Simulation summary

r²SCAN gives MAB phase manganese aluminum boride (Cmmm) a thermal pressure slope ∂P_th/∂T along a at 300 K of 4.5 MPa/K, a thermal pressure coefficient along the b axis at 300 K of 4.4 MPa/K and a thermal pressure coefficient along the c axis at 300 K of 4.7 MPa/K.
HSE06 + spin-orbit coupling gives p-type carriers in lead metavanadate (C2/m) a S (300 K, doping 1e+18 cm⁻³) of 712 μV/K, a S (300 K, doping 1e+19 cm⁻³) of 514 μV/K, a S (300 K, doping 1e+20 cm⁻³) of 315 μV/K and a S (300 K, doping 1e+21 cm⁻³) of 117 μV/K.